{"formula": "Heusler Co₂FeSi", "case": "Si-site Ge, substituted fraction x = 1/8", "xc": "DFT (r2SCAN)", "density of electronic states g(E) within roughly 0.4 eV on either side of the Fermi level [states/eV per atom]": 0.305, "near-EF spin polarization [%]": -8.45, "total magnetic moment per cell [μ_B]": 47.82, "max. atomic spin moment ms [μ_B]": 3.135}
{"formula": "Co1 Ni1 Si1", "sg": "Pnma", "xc": "DFT (r2SCAN)", "ρλ product along the least favorable axis [×10⁻¹⁶ Ω m²]": 19.4, "transport spin polarisation [%]": 18}
{"formula": "cubic CdSe(110) on a cubic InP(110) substrate", "xc": "r2SCAN+rVV10", "work per unit area to separate the interface into two free surfaces [J m⁻²]": 1.30, "shortest nearest-neighbour distance across the interface [Å]": 2.51, "interface dipole Δ [eV]": 0.0765}
{"formula": "K2 Pb2 S1 Se2", "sg": "C2/m", "xc": "hybrid DFT (HSE06)", "calculated Eg (direct) [eV]": 1.59, "calculated energy gap including spin-orbit interaction [eV]": 0.96, "calculated Eg^dir (with SOC) [eV]": 1.30}
{"formula": "O7 Pb2 Sr1 Zr1", "sg": "C2", "xc": "DFT (PBEsol)", "lowest ω_opt(Γ) (< 0 if imaginary) [cm-1]": 61.45}
{"formula": "MnSiF6", "sg": "R-3", "xc": "r2SCAN+U", "Wulff shape elongation": 1.081, "degree of flatness of the equilibrium particle shape": 1, "proportion of the equilibrium particle surface occupied by the dominant facet type [%]": 99, "surface energy weighted by Wulff facet area fractions [J m⁻²]": 0.41, "5 nm particle formation energy [eV per atom]": -3.239, "equilibrium morphology sphericity": 0.81}
{"formula": "tetragonal Heusler FeRh₂Sn", "xc": "PBEsol+DMFT", "remark": "not the ground state", "maximum long-time d-shell magnetic moment in the paramagnetic phase [μ_B]": 2.877, "max. d-shell μ_inst [μ_B]": 3.003}
{"formula": "Ag2 Zn1", "sg": "Fmmm", "xc": "DFT (PBEsol)", "density [g/cc]": 9.932, "average nearest-neighbor distance ⟨dNN⟩ [Å]": 2.704, "length of lattice vector a [Å]": 4.113, "unit-cell edge length b [Å]": 4.137, "lattice parameter c [Å]": 11.05, "⟨dNN⟩ (Ag site, 12-fold coordination) [Å]": 2.836}
{"formula": "Mn1 Pd1 S2", "sg": "R-3m", "case": "(11-20) surface plane, d_slab = 7.8 Å", "xc": "hybrid DFT (HSE06)", "remark": "doubtful: the cells may be in different spin or electronic states, so their differences needn't come from the stated change", "work function φ [eV]": 5.09}
{"formula": "Cu1 O7 P2 Sr1", "sg": "P2₁/c", "case": "T = 300 K", "xc": "DFT (r2SCAN)", "percentage ratio of third-order to harmonic forces under classical thermal sampling": 14, "percentage of the inverse lifetime of heat-carrying phonons due to four-phonon collisions": 8, "tunnelling contribution as a percentage of thermal conductivity": 18}
{"formula": "Eu1 Ge1 Li2 S4", "sg": "I-42m", "xc": "DFT (r2SCAN)", "mean atoms-in-molecules (AIM) charge on Li [e]": 0.89, "mean atoms-in-molecules (AIM) charge on Eu [e]": 1.54, "mean atoms-in-molecules (AIM) charge on Ge [e]": 1.44, "mean atoms-in-molecules (AIM) charge on S [e]": -1.19}
{"formula": "C1 Ge1 Si12", "sg": "R3m", "case": "+1.5% biaxial strain parallel to (0001), zero out-of-plane strain", "xc": "DFT (PBEsol)", "density of electronic states g(E) within roughly 0.4 eV on either side of the Fermi level [states/eV per atom]": 0.069, "strain energy [meV/atom]": 5.845, "average in-plane normal stress (+ tensile, − compressive) [GPa]": 3.261}
{"formula": "Ba3Mn2MoO9", "sg": "P-3m1", "xc": "DFT (r2SCAN)", "average on-site plus induced spin moment μs per Mn [μ_B]": 3.99}
{"formula": "Ag7AuSn2Sb2", "sg": "Fmm2", "xc": "DFT (r2SCAN)", "density of electronic states g(E) within roughly 0.4 eV on either side of the Fermi level [states/eV per atom]": 0.306, "maximum phonon frequency at Γ (simulation cell) [cm-1]": 144.1, "mixing enthalpy with respect to P4mm Ag₄SnSb and P4mm Au₄SnSb [meV/atom]": -5.310}
{"formula": "Ir8 Mn1", "sg": "I4/mmm", "xc": "DFT (r2SCAN)", "density of states at the Fermi energy including spin-orbit interaction [per eV per atom]": 0.78, "binding energy per atom relative to free atoms (SOC included) [eV per atom]": 6.15}
{"formula": "Ga4 La1 Mg1", "sg": "P6/mmm", "xc": "DFT (r2SCAN)", "zz component of the La electric-field-gradient tensor in its principal axis system [×10²¹ V/m²]": -2.36, "asymmetry parameter of the electric field gradient at La": 0.00, "modulus of the lanthanum nuclear quadrupole coupling e²Qq/h [MHz]": 11.8, "frequency of the uppermost La NQR line [MHz]": 2.52, "zz component of the Mg electric-field-gradient tensor in its principal axis system [×10²¹ V/m²]": -0.47, "asymmetry parameter of the electric field gradient at Mg": 0.00}
{"formula": "double perovskite Ba₂YReO₆", "xc": "DFT (r2SCAN)", "elastic tensor component C11 [GPa]": 259, "elastic tensor component C12 [GPa]": 101, "elastic tensor component C44 [GPa]": 61.7}
{"formula": "O2 Sr1 Zn1", "sg": "I-42d", "xc": "DFT (r2SCAN)", "remark": "has imaginary modes", "most negative phonon frequency [cm-1]": -88, "maximum phonon frequency [cm-1]": 584, "zone-center wavenumber νLO of the highest longitudinal mode [cm-1]": 584}
{"formula": "Al1 Mn3 Pd4", "sg": "I4/mmm", "xc": "DFT (r2SCAN)", "calculated E_gap [eV]": 0.00}
{"formula": "Cu2 S1 Se1 Te1 Zr1", "sg": "C2/m", "xc": "DFT (r2SCAN)", "rms atomic displacement of copper per Cartesian direction at 298 K [Å]": 0.119, "rms atomic displacement of zirconium per Cartesian direction at 298 K [Å]": 0.093, "rms atomic displacement of tellurium per Cartesian direction at 298 K [Å]": 0.091, "rms atomic displacement of selenium per Cartesian direction at 298 K [Å]": 0.100, "rms atomic displacement of sulfur per Cartesian direction at 298 K [Å]": 0.102}
{"formula": "BaCu2As2", "sg": "P4/mmm", "case": "on the lattice of BaPd2As2", "xc": "WC", "density of electronic states g(E) within roughly 0.2 eV on either side of the Fermi level [states/eV per atom]": 0.403}
{"formula": "Cd2 O1 S1", "sg": "Pnma", "xc": "PBE0-1/3", "calculated direct band gap [eV]": 2.377}
{"formula": "Ni1 O8 S2 Sn1", "sg": "C2/m", "case": "(001) surface plane, outermost layer half a plane of Sn, subsurface O, from the bulk band edges", "xc": "r2SCAN+U", "surface ionisation energy [eV]": 6.52}
{"formula": "Pt5 Si1 Ti1", "sg": "P4/mmm", "xc": "DFT (r2SCAN)", "remark": "metallic, and in good metals electrons carry most of the heat", "ratio of bulk modulus to shear modulus": 2.37, "P-wave velocity VP [km s⁻¹]": 4.84, "shear-wave speed cs [km s⁻¹]": 2.52, "average sound speed v_avg [km s⁻¹]": 2.82, "T_Debye [K]": 338, "theoretical minimum κL [W/m-K]": 0.89}
{"formula": "Ca2 Ga6 Y1", "sg": "P6/mmm", "xc": "DFT (r2SCAN)", "remark": "metallic, and in good metals electrons carry most of the heat", "ratio of bulk modulus to shear modulus": 1.27, "P-wave velocity VP [km s⁻¹]": 5.05, "shear-wave speed cs [km s⁻¹]": 3.13, "average sound speed v_avg [km s⁻¹]": 3.45, "T_Debye [K]": 366, "theoretical minimum κL [W/m-K]": 0.80}
{"formula": "Ga3 Sr2 Zn5", "sg": "P-4m2", "xc": "DFT (r2SCAN)", "absorptive part of the interband relative permittivity at 0.5 eV": 72, "absorptive part of the interband relative permittivity at 0.75 eV": 42, "absorptive part of the interband relative permittivity at 1 eV": 28, "absorptive part of the interband relative permittivity at 1.25 eV": 17, "absorptive part of the interband relative permittivity at 1.5 eV": 14, "absorptive part of the interband relative permittivity at 2 eV": 24}
{"formula": "Ca2 O6 W1 Y1", "sg": "C2/m", "xc": "r2SCAN+U", "mean atoms-in-molecules (AIM) charge on Ca [e]": 1.60, "mean atoms-in-molecules (AIM) charge on Y [e]": 2.21, "mean atoms-in-molecules (AIM) charge on W [e]": 2.88, "mean atoms-in-molecules (AIM) charge on O [e]": -1.38}
{"formula": "NaCaB5O9", "sg": "P21/c", "xc": "DFT (r2SCAN)", "valence-band separation Ev1 − Ev2 [eV]": 0.00}
{"formula": "Ir3 Mg1 Rh4", "sg": "C2/m", "xc": "DFT (r2SCAN)", "zz component of the Mg electric-field-gradient tensor in its principal axis system [×10²¹ V/m²]": 0.53, "asymmetry parameter of the electric field gradient at Mg": 0.01, "modulus of the magnesium nuclear quadrupole coupling e²Qq/h [MHz]": 2.54, "frequency of the uppermost Mg NQR line [MHz]": 0.761}
{"formula": "Na2SeO4", "sg": "Fddd", "case": "holes", "xc": "HSE06+SOC", "remark": "The holes are so heavy that they may hop rather than move in bands, which the calculation assumes", "peak τ-scaled power factor σS²/τ at 300 K [×10¹⁰ W/(m K² s)]": 14, "peak τ-scaled power factor σS²/τ at 600 K [×10¹⁰ W/(m K² s)]": 16, "peak τ-scaled power factor σS²/τ at 900 K [×10¹⁰ W/(m K² s)]": 16}
{"formula": "Ag2Ga3Sn", "sg": "Cmcm", "xc": "DFT (r2SCAN)", "5s orbital population per Sn atom (occupied states)": 1.5, "band center ε_5s − EF of occupied Sn states [eV]": -6.79, "5p orbital population per Sn atom (occupied states)": 2.4, "band center ε_5p − EF of occupied Sn states [eV]": -3.28}
{"formula": "Cd5 S1 Se3 Te1", "sg": "R3m", "case": "+2.4% [11-20] uniaxial strain, lateral dimensions fixed", "xc": "PET-MAD-S 1.6 (machine-learned potential)", "lowest ω_opt(Γ) (< 0 if imaginary) [cm-1]": 21.93}